First-principles data

Task: estimate the r2SCAN result for Si: the Si(001) surface with 1 N, 2 O and 2 H added, structure 2b728a.
Answer: energy difference ΔE with respect to the starting configuration -4.67 eV

Q: What does PBEsol give for HfO2: monoclinic HfO2 with 3 C, 1 F and 1 H added, and 3 O removed, in charge state +2, structure 95853c?
A: The energy difference ΔE with respect to the starting configuration is -5.54 eV.

Task: estimate the PBEsol result for Al2O3: α-Al2O3 with 1 Hf, 2 O and 1 H added, and 1 Al removed, in charge state +2, structure ebc574.
Answer: energy difference ΔE with respect to the starting configuration -0.75 eV